{"formula": "IGZO", "sg": "P2/m", "case": "defect pair of tungsten substituting for indium and a fluorine interstitial defect, an ordered alloy", "xc": "r²SCAN", "remark": "F_i can rearrange into a lower defect", "binding energy of the complex (energy released on pairing) for W_In•• + Fᵢ′ -> (W_In-Fᵢ)• [eV]": 1.16}
{"formula": "Mg₁₄CdZnO₁₆", "sg": "P4/mmm", "xc": "HSE", "ε∞": 3.17, "optical index n": 1.78, "optical anisotropy Δn": 0.013, "reflectivity below the band gap": 0.079, "electronic polarizability αe [Å³ per formula unit]": 30.9}